niobium oxide diiodide (NbOI₂) (C2, no. 5) by HSE06 -> computed electronic band gap of a single layer 1.80 eV
InTiS₂ (P3m1, no. 156) by r2SCAN+rVV10 -> computed electronic band gap of a single layer 0.00 eV
TlRhO₂ (P2₁/m, no. 11) by HSE06 -> computed electronic band gap of a single layer 1.69 eV
Cu₂PtBr₆ (R3̄, no. 148) by HSE06 -> computed electronic band gap of a single layer 1.83 eV
iron thiogallate (FeGa₂S₄) (P3̄m1, no. 164) by HSE06 -> computed electronic band gap of a single layer 2.04 eV
C₁₆H₂₀Mo₆N₆NiO₂₂ (P1̄, no. 2) by HSE06 -> computed electronic band gap of a single layer 3.49 eV
Pb₃Bi₂Se₂S₄ (R3̄m, no. 166) by HSE06 -> computed electronic band gap of a single layer 1.12 eV
Mn(OH)Cl (Pnma, no. 62) by HSE06 -> computed electronic band gap of a single layer 4.68 eV
AuS₂Br (C222₁, no. 20) by HSE06 -> computed electronic band gap of a single layer 1.67 eV
LiSrTeI (R3̄m, no. 166) by HSE06 -> computed electronic band gap of a single layer 3.63 eV
RhIrCl₆ (C2, no. 5) by HSE06 -> computed electronic band gap of a single layer 3.05 eV
C₂₄H₃₀CdN₄O₁₀S₂ (C2, no. 5) by r2SCAN+rVV10 -> computed electronic band gap of a single layer 4.32 eV